With DFT-r2SCAN, we obtain for La₂Pd₄GaSi₃ [P4̄m2] a small-sphere absorption in water over the 400–700 nm range of 27 μm²/μm³ and a small-sphere absorption in water over the 700–1350 nm range of 6.4 μm²/μm³.